DFT results

Calculations on Cd2LaPt (space group Cmcm) with PET-MAD-S 1.6 (machine-learned potential) yield a unit cell volume of 370.8 Å³, a number of formula units Z of 4 and a volume per atom of 23.17 Å³.

Calculations on TiMoSi2 (space group P21) with r²SCAN yield a unit cell volume (8 atoms) of 117.0 Å³.

Calculations on CaBi (space group P63/mmc) with PET-OMat-S (machine-learned potential) yield a unit cell volume of 142.1 Å³ and a number of atoms in the cell of 4.

With GGA-PBEsol, we obtain for Zr4Ti3Ge2C6 (space group P63/mmc) a unit cell volume (Z = 2) of 389.1 Å³.

With r²SCAN, we obtain for Sr2Ag5Zn5 (space group Pmmm) a unit cell volume (12 atoms) of 238.8 Å³ and a volume per atom of 19.90 Å³.

Calculations on AgAl (space group R-3m) with PET-OMat-S (machine-learned potential) yield a unit cell volume (hexagonal axes, Z = 6) of 204.7 Å³.

With HSE, we obtain for La2PtCuGe2 (space group P-6m2) a unit cell volume of 136.6 Å³ and a number of atoms in the cell of 6.

With vdW-DF2, we obtain for PtSbSe3 (space group C2/m) a unit cell volume (20 atoms) of 546.1 Å³.

Calculations on NbAuGa (space group P63/mmc) with GGA-PBEsol yield a unit cell volume of 98.25 Å³, a number of formula units Z of 2 and a volume per atom of 16.37 Å³.

Calculations on CdTiNb2O8 (space group P2) with r²SCAN yield a unit cell volume of 141.0 Å³ and a number of atoms in the cell of 12.

Calculations on Nb3Zn (space group Pm-3m) with r²SCAN yield a unit cell volume (4 atoms) of 68.00 Å³ and a volume per atom of 17.00 Å³.

Calculations on CaC2-type lutetium dicarbide with SevenNet-0 (machine-learned potential) yield a unit cell volume (Z = 2) of 77.03 Å³.